[PBEsol] tetragonal Hf5Si4 in P41212: total moment μ_tot = 0.00 μB per formula unit